| Formula | Symmetry | Method | Result |
|---|---|---|---|
| InGaSSe | P3m1 | PBE+D3(BJ) | conventional cell volume 202.9 Å³; number of formula units Z 2 |
| Si₂AsH | No. 62 | r2SCAN+D4 | conventional cell volume 301.1 Å³; number of atoms in the cell 16; volume per atom 18.82 Å³ |